Computed values

r2SCAN run on K5CmO5 in C2/m finished: net moment = 0.00 μB per formula unit